Computed values

Q: What does r2SCAN+rVV10 give for AgGaMg3Te5 (C222)?
A: The ΔEf is -0.7 eV atom⁻¹.